compound; space group; case; theory; result
ZnS2O7; P-1; at 300 K; r2SCAN; constant-volume heat capacity 2.01 MJ/(m³ K)
AlTa3(PO4)6; R3, no. 146; calculated at 300 K; r2SCAN; constant-volume heat capacity 1.91 MJ/(m³ K)
AsTeS2; P1, no. 1; calculated at 300 K; r2SCAN+rVV10; "constant-volume heat capacity 1.31 MJ/(m³ K); cubic-to-harmonic force ratio in percent at classical thermal displacements 18"
Mg3Si9B36C; R3m; at 600 K; r2SCAN; constant-volume heat capacity 3.48 MJ/(m³ K)